Calculated properties

According to r²SCAN+rVV10, PuSnCl5 (space group P21/m) has an energy above hull of 76 meV/atom, a cohesive energy of 3.84 eV/atom, a density of 4.69 g/cm³ and a formation energy with spin-orbit coupling of -1.861 eV/atom.

At the r²SCAN level, BiIrSe (space group P213) shows a highest phonon frequency of 216 cm-1, a highest longitudinal phonon frequency at gamma of 215 cm-1, a mean phonon frequency of 148 cm-1, a Debye temperature of the mean phonon frequency of 283 K, a widest phonon gap of 17 cm-1 and a zero point energy of 27.4 meV/atom.

According to r²SCAN, Gd3NiPdAgIn3 (space group P-6) has a site moments (Gd) of 7.14 μB, a site moments (Ni) of 0.03 μB, a site moments (Pd) of -0.03 μB and a site moments (Ag) of 0.04 μB.

At the r²SCAN + spin-orbit coupling level, half-Heusler NbIrGe (remark: The undoped crystal's own electrons and holes change the coefficient by 10 μV/K or more up to 10¹⁹ per cm³ at 900 K, and the second set's often at heavier doping and lower temperature too. Those values hang on the gap, and on giving electrons and holes the same relaxation time. HSE06 gives these bands a gap of 1.27 eV) shows a undoped Seebeck coefficient (600 K) of -344 μV/K and a undoped Seebeck coefficient (900 K) of -213 μV/K.